Crystal & Space group & Theory & Remark & Result \\
\hline
MnP-type IrSi & - & DFT-PBE & - & unit cell volume 115.1 Å³; number of atoms in the cell 8; volume per atom 14.39 Å³ \\
Ru$_{2}$CaGeAs & I4mm, tetragonal & DFT-r2SCAN & - & conventional cell volume (Z = 2) 180.2 Å³ \\
LiNa$_{3}$H$_{4}$ & Pm-3m, cubic & DFT-PBEsol & - & unit cell volume (8 atoms) 99.15 Å³ \\
TiTa$_{2}$C$_{2}$ & R-3m, rhombohedral & PET-OMat-S (machine-learned potential) & - & volume of the conventional unit cell (hexagonal axes, Z = 3) 187.7 Å³ \\
AlIn$_{5}$P$_{6}$ & P-4m2, tetragonal & DFT-PBEsol & - & conventional cell volume (Z = 1) 293.8 Å³ \\
AgIrPt$_{2}$ & Pmmm, orthorhombic & vdW-DF3-opt2 & - & volume of the unit cell (4 atoms) 61.67 Å³ \\
InAuSc & P-62m, hexagonal & DFT-r2SCAN & - & unit cell volume (9 atoms) 183.6 Å³ \\
BiSF & P3m1, trigonal & HSE06+D3 & doubtful: it relaxed to a cell whose proportions differ from the given one's by over 8% & volume of the conventional unit cell 64.23 Å³; number of atoms in the cell 3; volume per atom 21.41 Å³ \\
In & R-3m, rhombohedral & PET-OMat-S (machine-learned potential) & - & unit cell volume (hexagonal axes) 84.19 Å³; number of atoms in the cell 3 \\
Mo$_{2}$YbKO$_{8}$ & Pbcn, orthorhombic & DFT-r2SCAN & - & volume of the conventional unit cell 729.6 Å³; number of atoms in the cell 48 \\
SnGa$_{2}$Rh$_{2}$ & P-3m1, trigonal & optB86b-vdW & - & volume of the conventional unit cell 85.91 Å³; number of formula units Z 1; volume per atom 17.18 Å³ \\
H$_{2}$NbBiO$_{6}$ & R-3, rhombohedral & DFT-PBE & - & cell volume (hexagonal axes, Z = 3) 294.6 Å³; volume per atom 9.819 Å³ \\
La2IrRh2Hg & C2/m & PET-MAD-S 1.6 (machine-learned potential) & - & cell volume (12 atoms) 241.9 Å³ \\
BaZn$_{2}$P$_{2}$O$_{8}$ & P2$_{1}$/c, monoclinic & DFT-r2SCAN & - & unit cell volume 767.5 Å³; number of formula units Z 4 \\
Zr$_{4}$Sc$_{8}$Cs$_{3}$O$_{8}$N$_{8}$ & Cm, monoclinic & r2SCAN+rVV10 & - & cell volume (62 atoms) 874.2 Å³ \\
GeC3 & P-4m2 & DFT-PBEsol & - & unit cell volume (4 atoms) 34.71 Å³; volume per atom 8.677 Å³ \\
Lu$_{2}$TeS & R3m, rhombohedral & optB88-vdW & - & volume of the conventional unit cell (hexagonal axes) 278.2 Å³; number of formula units Z 3; volume per atom 23.18 Å³ \\
Ru$_{3}$Ni$_{3}$Ce$_{2}$B$_{4}$ & P6/mmm, hexagonal & DFT-r2SCAN & - & unit-cell volume 147.8 Å³; number of formula units Z 1 \\
Pt$_{4}$Ca$_{3}$Si$_{2}$ & C2/m, monoclinic & DFT-r2SCAN & - & unit cell volume (18 atoms) 357.7 Å³ \\
InTaSe2 & P-6m2 & r2SCAN+rVV10 & - & volume of the unit cell (Z = 1) 88.76 Å³ \\
Pd$_{6}$NbSc & P4/mmm, tetragonal & DFT-r2SCAN & - & unit cell volume 123.5 Å³; number of formula units Z 1 \\
Zn$_{2}$PtLa & R3m, rhombohedral & DFT-r2SCAN & - & unit cell volume (hexagonal axes) 254.5 Å³; number of atoms in the cell 12 \\
Ni5CoS8 & F-43m & DFT-r2SCAN & - & unit-cell volume (Z = 4) 847.8 Å³ \\
AlGaSb2O8 & Cm & MACE-MPA-0 (machine-learned potential) & - & volume of the conventional unit cell 299.5 Å³; number of formula units Z 2; volume per atom 12.48 Å³ \\